Calculated properties

[r2SCAN meta-GGA] tetragonal LaZnGe3 (space group I-4m2): unit-cell volume = 211.9 Å³, number of atoms in the cell = 10, volume per atom = 21.19 Å³
[r2SCAN meta-GGA] trigonal Tm2O3 (space group P-3m1): unit cell volume (Z = 1) = 63.75 Å³
[r2SCAN+SOC] tetragonal CaTi2Pt2 (space group I4/mmm): unit cell volume = 200.1 Å³, number of formula units Z = 2, volume per atom = 20.01 Å³
[PET-MAD-S 1.6 (machine-learned potential)] La3Cu2Ga4 (space group C2/m): cell volume V (18 atoms) = 408.1 Å³, volume per atom = 22.67 Å³
[r2SCAN meta-GGA] tetragonal TaRhNiAu (space group I-4m2): volume of the conventional unit cell = 116.6 Å³, number of atoms in the cell = 8
[r2SCAN meta-GGA] In3GaSb2Bi2 (space group C2): unit-cell volume (16 atoms) = 562.4 Å³
[PET-OMat-S (machine-learned potential)] hexagonal Pd2Sn (space group P6_3/mmc): unit cell volume = 103.5 Å³, number of formula units Z = 2
[DFT (PBEsol)] tetragonal AgInTe2 (space group P-4m2): volume of the conventional unit cell (Z = 1) = 132.1 Å³, volume per atom = 33.01 Å³